First-principles data

When monoclinic MnGa2Se2S2 (space group C2) is calculated with r2SCAN, the effective mass of electrons is 1.50 m0.
When hexagonal Hf6FeTe2 (space group P-62m) is calculated with r2SCAN, the EFG Vzz (Fe) is 7.44 ×10²¹ V/m², the asymmetry parameter of the electric field gradient at Fe is 0.00, the EFG Vzz (Te) is -11.5 ×10²¹ V/m² and the asymmetry parameter of the electric field gradient at Te is 0.00.
When perovskite HoVO3 is calculated with r2SCAN+U, the E_form is -3.33 eV atom⁻¹.
We ran r2SCAN+rVV10 on a trigonal HfSe2(0001)/cubic Cs2PbCl6(111) junction and found that its work of separation W_sep is 0.265 J m-2, its minimum interfacial distance is 3.76 Å and its interface dipole (ID) is -0.00152 eV.
When spinel CdIn2O4 (space group Fd-3m) (+2% biaxial strain in the (110) plane) is calculated with PBEsol (remark: doubtful), the mean clamped-ion dielectric constant is 5.194 and the n∞ (orientational average) is 2.279.
When silicon-site phosphorus (P_Si) in hexagonal molybdenum disilicide (in the growth regime where the defect forms most readily) is calculated with r2SCAN with HSE06 band edges (remark: further charges may be stable), the E_form at the VBM (q = +1) is 0.88 eV and the E_form at the VBM (q = 0) is 1.42 eV.
When interstitial H in Na4PbO4 (space group P-1) (in the growth that favours it most) is calculated with r2SCAN with HSE06 band edges, the midgap formation energy is 0.17 eV.
We ran r2SCAN on cubic VReOsGe (space group F-43m) and found that its magnetic moment per atom is 0.00 μB per atom.
When NbBSe (space group R-3m) is calculated with r2SCAN+rVV10, the E_form is -0.93 eV atom⁻¹.
We ran r2SCAN+DMFT at 600 K with a fixed double counting on Pd8As (space group Cmmm) (double counting: fixed, bands: r2scan, kelvin: 600) and found that its share of the density of states projected onto magnetic ions at the poorer gap edge in dynamical mean-field theory (0 if there is no gap or a wide band sets it) is 0.00 %.
When C15 ZrFe2 (space group Fd-3m) is calculated with r2SCAN, the mean Bader basin volume V_Bader of Zr is 14.6 Å^3 and the mean Bader basin volume V_Bader of Fe is 15.1 Å^3.
When triclinic Gd7Ti8O26 (space group P1) is calculated with r2SCAN+U, the elastic constant C11 is 251 GPa, the elastic constant C12 is 88.0 GPa, the elastic constant C13 is 87.6 GPa, the elastic constant C22 is 188 GPa, the elastic constant C23 is 72.7 GPa and the elastic constant C33 is 236 GPa.
We ran r2SCAN+U+rVV10 on CuSO4 (space group Pban) and found that its energy above the convex hull is 89 meV/atom and its density ρ is 3.86 g cm⁻³. In experiments on CuSO4 (chalcocyanite, Pnma), the density is 3.89 g/cm³ (calculated from the cell, X-ray cell).
When monoclinic LaPtO3 (space group P21/m) is calculated with r2SCAN, the Pt magnetic moment is 0.38 Bohr magnetons.
When tetragonal MnCo2AuN (space group P4/mmm) is calculated with HSE06, the frequency of the lowest Γ-point optical mode (negative values denote imaginary frequencies) is 140.5 cm⁻¹.
We ran PET-OMAD-S (machine-learned potential) on tetragonal Ca2Pb2AsP (space group P4mm) and found that its C44 is 15.63 GPa, its maximum zone-centre vibrational frequency of the computational cell is 300.0 cm⁻¹, its νH is 0.290, its longitudinal sound velocity vl (polycrystalline) is 3.305 km s⁻¹, its S-wave velocity of the polycrystalline material is 1.798 km s⁻¹ and its Debye temperature (elastic) is 197.8 K.